Computed values

[LDA] Zr4CN2O in P2/m: unit cell volume (Z = 1) = 94.90 Å³
[PBEsol] Hg3Zn2SeTe4 in R3m: cell volume V (hexagonal axes, 30 atoms) = 920.2 Å³, volume per atom = 30.67 Å³